Calculated properties

1. Ta3NbS6 [P6322]: r2SCAN+rVV10 theoretical density 7.56 g/cm3, ΔE vs. competing phases -24 meV/atom, E_coh 6.33 eV atom⁻¹
2. Rh3Co3Nb2 [Fmmm]: r2SCAN theoretical density 10.58 g/cm3, avg. NN distance r_NN 2.646 Å, unit-cell parameter a 7.475 Å, b lattice parameter 7.492 Å, unit-cell parameter c 7.525 Å, average distance between Rh and its 12 nearest neighbours 2.651 Å
3. PtMn3 [P63/mmc]: r2SCAN theoretical density 10.27 g/cm3, ΔE vs. competing phases 24 meV/atom, E_coh 4.30 eV atom⁻¹, D(E_F) 0.48 per eV per atom
4. W2Be [I4/mcm]: r2SCAN theoretical density 16.00 g/cm3, E_coh 6.68 eV atom⁻¹, D(E_F) 0.305 per eV per atom